Computed values

Cr2Ge4SeTe5 (space group C2/m)
functional: GGA-PBEsol
remark: another spin order may be lower
total spin moment per formula unit: 8.01 μB

Ca2Sn3Te5 (space group R-3m)
functional: r2SCAN+rVV10
net moment: 0.00 μB per formula unit